Simulation summary

PET-OMat (a learned potential that was trained on PBE), at its own relaxed structure and not DFT's run on α-MnAs finished: unit cell volume (Z = 2) = 63.96 Å³
rigid-ion Morse (force field) run on ordered Ge0.25Si0.75O2 (Pmmm, No. 47) finished: unit cell volume (12 atoms) = 103.4 Å³
PET-MAD-S 1.6 (machine-learned potential) run on LiAl3 (I4/mmm, No. 139) finished: unit cell volume (8 atoms) = 128.2 Å³
r2SCAN run on CuInAl4S8 (R3m, No. 160) finished: unit cell volume (hexagonal axes) = 777.0 Å³, number of formula units Z = 3
r2SCANh run on Sr16Ag2Zr3Ti11O48 (P1) finished: unit cell volume = 990.4 Å³, number of formula units Z = 1
PET-OMat-S (machine-learned potential) run on PtAg2Au3 (P4mm, No. 99) finished: unit cell volume (Z = 1) = 104.3 Å³
r2SCAN+U run on MnVAsO6 (P312) finished: unit cell volume (9 atoms) = 94.41 Å³, volume per atom = 10.49 Å³
MEAM (force field) run on Fe3Co4Ni5 (P2/m, No. 10) finished: unit cell volume (Z = 1) = 135.2 Å³, volume per atom = 11.26 Å³
r2SCAN+D3(BJ) run on 1T-TaSe2 (P-3m1, No. 164) finished: unit cell volume = 65.92 Å³, number of atoms in the cell = 3
r2SCAN run on Mn2FeGe3 (Cmmm, No. 65) finished: unit cell volume = 178.3 Å³, number of formula units Z = 2
r2SCAN run on A15 Nb3Ge finished: unit cell volume (8 atoms) = 136.1 Å³
r2SCAN+D4 run on NBrO3 (Cm, No. 8) finished: unit cell volume (10 atoms) = 168.6 Å³
r2SCAN+D3(BJ)-ATM run on HfZrSe2Te2 (Cm, No. 8) finished: unit cell volume = 341.0 Å³, number of atoms in the cell = 12, volume per atom = 28.42 Å³
PBEsol run on Ga2AlPTe3 (Cm, No. 8) finished: unit cell volume (14 atoms) = 378.0 Å³, volume per atom = 27.00 Å³
r2SCAN+rVV10 run on RbMgWN3 (Cmcm) finished: unit cell volume (Z = 4) = 336.5 Å³
r2SCAN run on Na8BaSr3 (P3m1, No. 156) finished: unit cell volume = 533.0 Å³, number of formula units Z = 1